{"formula": "HfSi4C3Ge2", "sg": "Imm2", "xc": "DFT-LDA", "volume of the unit cell (Z = 2) [Å³]": 287.8, "volume per atom [Å³]": 14.39}
{"formula": "strontium dioxide", "sg": "I4/mmm, tetragonal", "xc": "r²SCAN0", "unit cell volume (6 atoms) [Å³]": 82.02}
{"formula": "potassium bismuth oxide (KBiO2)", "sg": "R-3m, rhombohedral", "xc": "DFT (PBE)", "volume of the unit cell (hexagonal axes) [Å³]": 215.0, "number of formula units Z": 3}
{"formula": "Hg5Se4Te", "sg": "R3m", "xc": "AM05", "cell volume V (hexagonal axes) [Å³]": 939.4, "number of atoms in the cell": 30, "volume per atom [Å³]": 31.31}
{"formula": "strontium bismuth zinc oxide (Sr2BiZnO5)", "sg": "Cmc2_1, orthorhombic", "xc": "r2SCAN meta-GGA", "cell volume V [Å³]": 519.8, "number of formula units Z": 4}
{"formula": "strontium silver arsenide (Sr2AgAs)", "sg": "Fm-3m, cubic", "xc": "DFT (PBEsol)", "volume of the unit cell (Z = 4) [Å³]": 433.0}
{"formula": "bismuth oxyselenide", "sg": "I4/mmm, tetragonal", "xc": "PBE0", "unit-cell volume [Å³]": 183.9, "number of formula units Z": 2}
{"formula": "strontium lutetium osmium oxide (Sr2LuOsO6)", "sg": "P2_1/c, monoclinic", "xc": "HSE06 hybrid DFT", "conventional cell volume (20 atoms) [Å³]": 268.6}
{"formula": "Cr3Si-type Nb3Pt", "xc": "DFT (PBEsol)", "unit cell volume (Z = 2) [Å³]": 134.7, "volume per atom [Å³]": 16.84}
{"formula": "Li-Ir-Pt compound LiIr2Pt2", "sg": "P-3m1, trigonal", "xc": "DFT-LDA", "conventional cell volume (10 atoms) [Å³]": 138.1, "volume per atom [Å³]": 13.81}
{"formula": "lithium nitrate", "sg": "R-3c, rhombohedral", "xc": "MACE-MPA-0 (machine-learned potential)", "volume of the conventional unit cell (hexagonal axes, 30 atoms) [Å³]": 310.4}
{"formula": "pyrite-type SiAs2", "sg": "Pa-3", "xc": "DFT-LDA", "cell volume V [Å³]": 214.4, "number of formula units Z": 4}